We ran r2SCAN+rVV10 on triclinic F<sub>16</sub>H<sub>4</sub>MgSb<sub>2</sub> (#2) and found that its cell volume V is 262.7 Å³ and its number of formula units Z is 1.

We ran r²SCAN on cubic GaIrLiNb (#216) and found that its cell volume V (Z = 4) is 230.1 Å³.

When tetragonal LaRu<sub>2</sub>Si<sub>2</sub> (#139) is calculated with GGA-PBE, the unit cell volume (10 atoms) is 179.9 Å³.

We ran GGA-PBEsol on KSbF6 (Fm-3m) and found that its volume of the conventional unit cell (Z = 4) is 740.9 Å³.

When tetragonal BaCuGeSn<sub>2</sub> (#107) is calculated with SevenNet-0 (machine-learned potential), the volume of the unit cell (Z = 2) is 253.9 Å³ and the volume per atom is 25.39 Å³.

We ran vdW-DF-C09 on tetragonal Al<sub>2</sub>Ir (#123) and found that its cell volume is 51.61 Å³ and its number of atoms in the cell is 3.

When tetragonal Al<sub>5</sub>As<sub>2</sub>N<sub>3</sub> (#119) is calculated with SevenNet-0 (machine-learned potential) (remark: doubtful: it relaxed to a cell whose proportions differ from the given one's by over 8%), the unit cell volume (20 atoms) is 294.0 Å³ and the volume per atom is 14.70 Å³.

When orthorhombic CO (#62) is calculated with BEEF-vdW, the conventional cell volume (8 atoms) is 181.6 Å³.

We ran r²SCAN on monoclinic CuO<sub>4</sub>Pt (#14) and found that its cell volume V (12 atoms) is 122.6 Å³.

When rhombohedral LiNa<sub>2</sub>Rh<sub>3</sub>S<sub>6</sub> (#148) is calculated with r²SCAN, the cell volume V (hexagonal axes) is 619.6 Å³, the number of formula units Z is 3 and the volume per atom is 17.21 Å³.

We ran HSE on cubic Bi<sub>3</sub>In<sub>4</sub>Ni<sub>4</sub>Sb (#215) and found that its cell volume (12 atoms) is 253.7 Å³ and its volume per atom is 21.14 Å³.

We ran r²SCAN on SrAg2Ge2 (I4/mmm) and found that its unit cell volume (10 atoms) is 215.2 Å³ and its volume per atom is 21.52 Å³.

When monoclinic BiClMnS<sub>2</sub> (#12) is calculated with GGA-PBEsol, the cell volume is 431.3 Å³ and the number of atoms in the cell is 20.

When trigonal N<sub>4</sub>NbTi<sub>4</sub> (#156) is calculated with r²SCAN, the cell volume (Z = 1) is 95.67 Å³.

We ran r2SCAN+rVV10 on tetragonal BiBr<sub>2</sub>GdO<sub>2</sub> (#99) and found that its unit-cell volume is 122.4 Å³ and its number of atoms in the cell is 6.

When NbTiSi2 (Cmmm) is calculated with LDA, the unit cell volume (Z = 2) is 117.2 Å³.

We ran PET-OMat-S (machine-learned potential) on KO3Br (R3m) and found that its unit-cell volume (hexagonal axes, Z = 3) is 283.9 Å³ and its volume per atom is 18.93 Å³.

We ran r²SCAN on monoclinic Ag<sub>2</sub>S<sub>2</sub>SeZr (#12) and found that its volume of the conventional unit cell is 550.8 Å³ and its number of atoms in the cell is 24.

When orthorhombic Ca<sub>2</sub>GePt<sub>2</sub> (#43) is calculated with GGA-PBEsol, the cell volume is 837.9 Å³ and the number of formula units Z is 8.

When monoclinic CoNiSi<sub>2</sub>Zr<sub>2</sub> (#12) is calculated with PET-OMat-S (machine-learned potential), the unit cell volume is 179.1 Å³ and the number of atoms in the cell is 12.

When trigonal Al<sub>3</sub>PtTi<sub>2</sub> (#156) is calculated with EAM (force field) (remark: doubtful: it relaxed to a cell whose proportions differ from the given one's by over 8%), the unit cell volume is 98.77 Å³, the number of formula units Z is 1 and the volume per atom is 16.46 Å³.

When Hf4Mo (R-3m) is calculated with GGA-PBEsol, the cell volume V (hexagonal axes, Z = 3) is 299.5 Å³ and the volume per atom is 19.97 Å³.

When Li3AgO3 (P42/mnm) is calculated with GGA-PBE, the volume of the unit cell is 303.9 Å³, the number of formula units Z is 4 and the volume per atom is 10.85 Å³.

We ran SevenNet-l3i5 (machine-learned potential) on tetragonal In<sub>2</sub>Ti<sub>3</sub>Zn (#123) and found that its cell volume is 107.9 Å³, its number of atoms in the cell is 6 and its volume per atom is 17.98 Å³.